Computed values

## La$_{2}$MgBi$_{4}$ (P$\bar{4}$m2)
r2SCAN+rVV10 results
E$_{hull}$: 34 meV atom⁻¹
atomization energy per atom: 3.73 eV atom⁻¹
DOS(E$_{F}$): 0.31 per eV per atom
unrenormalised electronic heat capacity coefficient: 5.18 mJ/(mol K²)
density: 8.29 g/cm3
formation energy per atom including spin-orbit coupling: -0.801 eV atom⁻¹

## CrFe$_{2}$Pt (P4/mmm)
DFT (r2SCAN) results
E$_{hull}$: 28 meV atom⁻¹
atomization energy per atom: 4.84 eV atom⁻¹
DOS(E$_{F}$): 0.36 per eV per atom
unrenormalised electronic heat capacity coefficient: 3.36 mJ/(mol K²)
density: 11.31 g/cm3
formation energy per atom including spin-orbit coupling: -0.215 eV atom⁻¹

## NiSnTe (Pca2$_{1}$)
DFT (r2SCAN) results
E$_{hull}$: 48 meV atom⁻¹
atomization energy per atom: 3.60 eV atom⁻¹
DOS(E$_{F}$): 0.21 per eV per atom
unrenormalised electronic heat capacity coefficient: 1.47 mJ/(mol K²)
density: 8.04 g/cm3
formation energy per atom including spin-orbit coupling: -0.201 eV atom⁻¹

## Ca3Ga2Si3 (Cmcm)
DFT (r2SCAN) results
E$_{hull}$: 81 meV atom⁻¹
atomization energy per atom: 3.71 eV atom⁻¹
DOS(E$_{F}$): 0.42 per eV per atom
unrenormalised electronic heat capacity coefficient: 7.84 mJ/(mol K²)
density: 3.23 g/cm3

## SrIn$_{7}$Sn$_{4}$ (P$\bar{1}$)
DFT (r2SCAN) results
E$_{hull}$: 64 meV atom⁻¹
atomization energy per atom: 2.74 eV atom⁻¹
DOS(E$_{F}$): 0.36 per eV per atom
unrenormalised electronic heat capacity coefficient: 10.3 mJ/(mol K²)
density: 6.66 g/cm3
formation energy per atom including spin-orbit coupling: -0.110 eV atom⁻¹

## V$_{2}$Ir$_{9}$Zn (P4/mmm)
DFT (r2SCAN) results
E$_{hull}$: 31 meV atom⁻¹
atomization energy per atom: 6.62 eV atom⁻¹
DOS(E$_{F}$): 0.73 per eV per atom
unrenormalised electronic heat capacity coefficient: 20.6 mJ/(mol K²)
density: 18.87 g/cm3
formation energy per atom including spin-orbit coupling: -0.377 eV atom⁻¹

## ScMnGe (P4/nmm)
DFT (r2SCAN) results
E$_{hull}$: 25 meV atom⁻¹
atomization energy per atom: 4.37 eV atom⁻¹
DOS(E$_{F}$): 0.74 per eV per atom
unrenormalised electronic heat capacity coefficient: 5.22 mJ/(mol K²)
density: 5.47 g/cm3

## La$_{2}$RhGe (Amm2)
DFT (r2SCAN) results
E$_{hull}$: 71 meV atom⁻¹
atomization energy per atom: 5.15 eV atom⁻¹
DOS(E$_{F}$): 0.91 per eV per atom
unrenormalised electronic heat capacity coefficient: 8.56 mJ/(mol K²)
density: 7.40 g/cm3